Calculated properties

1. Pd2Al (Pnma): r2SCAN+rVV10 unit-cell volume 170.3 Å³, number of atoms in the cell 12
2. Ga₂MgGeO₆ (P1̄, no. 2): r2SCAN volume of the unit cell 210.2 Å³, number of atoms in the cell 20, volume per atom 10.51 Å³